Simulation summary

r²SCAN run on Ag3Cl6Li in Cmmm finished: αs (opaque sample) = 73 %, luminous transmittance T_lum for a 10 nm thin film = 83 %, energy width ΔE of the hyperbolic window = 0.60 eV, average imaginary part of the interband relative permittivity (800–2500 nm) = 11